DFT results

monoclinic Sr₂ZnPN (P2₁/m), conduction electrons by r2SCAN+SOC (remark: The undoped crystal's own electrons and holes change the coefficient by 10 μV/K or more up to 10¹⁸ per cm³ at 900 K, and the second set's often at heavier doping and lower temperature too. Those values hang on the gap, and on giving electrons and holes the same relaxation time. r2SCAN usually makes a gap too narrow. HSE06 gives these bands a gap of 1.69 eV) -> highest power factor over relaxation time (300 K) 14 ×10¹⁰ W/(m K² s), highest power factor over relaxation time (600 K) 30 ×10¹⁰ W/(m K² s), highest power factor over relaxation time (900 K) 43 ×10¹⁰ W/(m K² s)
cubic Ca₆HfS₈ (Fm-3m), conduction electrons by HSE06+SOC -> highest power factor over relaxation time (300 K) 9.8 ×10¹⁰ W/(m K² s), highest power factor over relaxation time (600 K) 29 ×10¹⁰ W/(m K² s), highest power factor over relaxation time (900 K) 48 ×10¹⁰ W/(m K² s)
monoclinic Bi₃In₅S₁₂ (C2/m), conduction electrons by r2SCAN+SOC -> highest power factor over relaxation time (300 K) 6.7 ×10¹⁰ W/(m K² s), highest power factor over relaxation time (600 K) 12 ×10¹⁰ W/(m K² s), highest power factor over relaxation time (900 K) 16 ×10¹⁰ W/(m K² s)
tetragonal Al₂AsP (I-42d), holes in the valence band by HSE06+SOC -> highest power factor over relaxation time (with a coefficient of at least 100 microvolt per K, 300 K) 14 ×10¹⁰ W/(m K² s)
Bi3AsTe3 (P21/m), electrons by HSE06+SOC -> highest power factor over relaxation time (300 K) 18 ×10¹⁰ W/(m K² s), highest power factor over relaxation time (600 K) 53 ×10¹⁰ W/(m K² s), highest power factor over relaxation time (900 K) 80 ×10¹⁰ W/(m K² s)
hexagonal LaTeF (P6₃/mmc), conduction electrons by HSE06+SOC -> highest power factor over relaxation time (with a coefficient of at least 100 microvolt per K, 900 K) 12 ×10¹⁰ W/(m K² s)
triclinic Zn₆VO₄(PO₄)₃ (P1), conduction electrons by r2SCAN+SOC (remark: The electrons are so heavy that they may hop rather than move in bands, which the calculation assumes) -> highest power factor over relaxation time (300 K) 4.4 ×10¹⁰ W/(m K² s), highest power factor over relaxation time (600 K) 4.0 ×10¹⁰ W/(m K² s), highest power factor over relaxation time (900 K) 3.1 ×10¹⁰ W/(m K² s)
monoclinic Ba₂SrAl₂As₄ (C2/m), holes in the valence band by r2SCAN+SOC (remark: The undoped crystal's own electrons and holes change the coefficient by 10 μV/K or more up to 10¹⁸ per cm³ at 600 K and up to 10¹⁹ at 900 K, and the second set's often at heavier doping and lower temperature too. Those values, of which some even have their sign reversed, hang on the gap, and on giving electrons and holes the same relaxation time. r2SCAN usually makes a gap too narrow. HSE06 gives these bands a gap of 0.76 eV) -> highest power factor over relaxation time (300 K) 9.9 ×10¹⁰ W/(m K² s), highest power factor over relaxation time (600 K) 23 ×10¹⁰ W/(m K² s), highest power factor over relaxation time (900 K) 34 ×10¹⁰ W/(m K² s)
orthorhombic BaPbSi₂O₆ (Cmcm), holes in the valence band by HSE06+SOC -> highest power factor over relaxation time (300 K) 14 ×10¹⁰ W/(m K² s), highest power factor over relaxation time (600 K) 26 ×10¹⁰ W/(m K² s), highest power factor over relaxation time (900 K) 33 ×10¹⁰ W/(m K² s)
sulvanite-type copper niobium selenide, holes in the valence band by HSE06+SOC -> highest power factor over relaxation time (with a coefficient of at least 100 microvolt per K, 300 K) 11 ×10¹⁰ W/(m K² s)
SrCaMgAsP (Cmc21), electrons by HSE06+SOC -> highest power factor over relaxation time (300 K) 3.8 ×10¹⁰ W/(m K² s), highest power factor over relaxation time (600 K) 12 ×10¹⁰ W/(m K² s), highest power factor over relaxation time (900 K) 24 ×10¹⁰ W/(m K² s)
CdBe2Se3 (Fdd2), electrons by HSE06+SOC -> highest power factor over relaxation time (300 K) 6.1 ×10¹⁰ W/(m K² s), highest power factor over relaxation time (600 K) 19 ×10¹⁰ W/(m K² s), highest power factor over relaxation time (900 K) 33 ×10¹⁰ W/(m K² s)
rhombohedral BiInSe₃ (R3m), holes in the valence band by r2SCAN+SOC (remark: The undoped crystal's own electrons and holes change the coefficient by 10 μV/K or more up to 10¹⁸ per cm³ at 600 K and up to 10¹⁹ at 900 K, and the second set's often at heavier doping and lower temperature too. Those values hang on the gap, and on giving electrons and holes the same relaxation time. r2SCAN usually makes a gap too narrow. HSE06 gives these bands a gap of 0.64 eV) -> highest power factor over relaxation time (300 K) 8.0 ×10¹⁰ W/(m K² s), highest power factor over relaxation time (600 K) 27 ×10¹⁰ W/(m K² s), highest power factor over relaxation time (900 K) 51 ×10¹⁰ W/(m K² s)
tetragonal AgIn₅Se₈ (P-42m), conduction electrons by HSE06+SOC -> highest power factor over relaxation time (300 K) 1.5 ×10¹⁰ W/(m K² s), highest power factor over relaxation time (600 K) 4.1 ×10¹⁰ W/(m K² s), highest power factor over relaxation time (900 K) 7.3 ×10¹⁰ W/(m K² s)
scheelite-type samarium vanadate, holes in the valence band by hybrid DFT (HSE06) -> highest power factor over relaxation time (300 K) 24 ×10¹⁰ W/(m K² s), highest power factor over relaxation time (600 K) 40 ×10¹⁰ W/(m K² s), highest power factor over relaxation time (900 K) 45 ×10¹⁰ W/(m K² s)
orthorhombic In₂O₃ (indium oxide) (Pbcn), conduction electrons by HSE06+SOC -> highest power factor over relaxation time (300 K) 1.8 ×10¹⁰ W/(m K² s), highest power factor over relaxation time (600 K) 5.0 ×10¹⁰ W/(m K² s), highest power factor over relaxation time (900 K) 9.1 ×10¹⁰ W/(m K² s)
Cu4TiSe4 (I-42m), holes by r2SCAN+SOC (remark: The undoped crystal's own electrons and holes change the coefficient by 10 μV/K or more up to 10¹⁸ per cm³ at 900 K, and the second set's often at heavier doping and lower temperature too. Those values hang on the gap, and on giving electrons and holes the same relaxation time. r2SCAN usually makes a gap too narrow. HSE06 gives these bands a gap of 2.05 eV) -> highest power factor over relaxation time (300 K) 28 ×10¹⁰ W/(m K² s), highest power factor over relaxation time (600 K) 51 ×10¹⁰ W/(m K² s), highest power factor over relaxation time (900 K) 59 ×10¹⁰ W/(m K² s)
tetragonal Bi₂OS₂ (P4/nmm), conduction electrons by HSE06+SOC -> highest power factor over relaxation time (300 K) 14 ×10¹⁰ W/(m K² s), highest power factor over relaxation time (600 K) 27 ×10¹⁰ W/(m K² s), highest power factor over relaxation time (900 K) 40 ×10¹⁰ W/(m K² s)
triclinic AgBi₃O₂(PO₄)₂ (P1), conduction electrons by HSE06+SOC -> highest power factor over relaxation time (300 K) 7.0 ×10¹⁰ W/(m K² s), highest power factor over relaxation time (600 K) 15 ×10¹⁰ W/(m K² s), highest power factor over relaxation time (900 K) 21 ×10¹⁰ W/(m K² s)
1T-TiSe2 (P-3m1), holes by r2SCAN+SOC (remark: The undoped crystal's own electrons and holes change the coefficient by 10 μV/K or more up to 10²⁰ per cm³ at 300 K, up to 10²¹ at 600 K and up to 10²¹ at 900 K, and the second set's often at heavier doping and lower temperature too. Those values, of which some even have their sign reversed, hang on the overlap, and on giving electrons and holes the same relaxation time. r2SCAN can close a real gap. HSE06 gives these bands no gap) -> highest power factor over relaxation time (300 K) 3.1 ×10¹⁰ W/(m K² s), highest power factor over relaxation time (600 K) 7.6 ×10¹⁰ W/(m K² s), highest power factor over relaxation time (900 K) 9.5 ×10¹⁰ W/(m K² s)
monoclinic C₂H₆N₄NaO₄P (C2/c), conduction electrons by HSE06+SOC -> highest power factor over relaxation time (300 K) 6.6 ×10¹⁰ W/(m K² s), highest power factor over relaxation time (600 K) 14 ×10¹⁰ W/(m K² s), highest power factor over relaxation time (900 K) 19 ×10¹⁰ W/(m K² s)
hexagonal La₃(TeO₆)(BO₃) (P6₃), conduction electrons by r2SCAN+SOC -> highest power factor over relaxation time (300 K) 3.6 ×10¹⁰ W/(m K² s), highest power factor over relaxation time (600 K) 6.7 ×10¹⁰ W/(m K² s), highest power factor over relaxation time (900 K) 6.9 ×10¹⁰ W/(m K² s)
triclinic Ba₂BiO₄ (P1), conduction electrons by HSE06+SOC -> highest power factor over relaxation time (300 K) 14 ×10¹⁰ W/(m K² s), highest power factor over relaxation time (600 K) 33 ×10¹⁰ W/(m K² s), highest power factor over relaxation time (900 K) 49 ×10¹⁰ W/(m K² s)
orthorhombic ZrPtSi (Pnma), conduction electrons by HSE06+SOC -> highest power factor over relaxation time (300 K) 3.1 ×10¹⁰ W/(m K² s), highest power factor over relaxation time (600 K) 9.8 ×10¹⁰ W/(m K² s), highest power factor over relaxation time (900 K) 18 ×10¹⁰ W/(m K² s)